First-principles data

| Compound | Functional | Conduction band step from the bottom layer to the top layer [eV] |
|---|---|---|
| vertical ZrSeS/Bi2Te2S heterostructure of monolayers | r2SCAN+rVV10 with HSE06 band edges | 0.126 |